DFT results

1. ZnSnTe2 (space group R-3m): HSE06 cell volume (hexagonal axes, 24 atoms) 661.7 Å³
2. Ni2Si3 (space group P-3m1, No. 164): r2SCAN cell volume (Z = 1) 62.10 Å³
3. ordered BaIn0.5Al1.5 (space group Cm, No. 8): HSEsol cell volume (12 atoms) 329.6 Å³
4. Ni3Sb2S2 (space group I213): r2SCAN cell volume (Z = 4) 480.5 Å³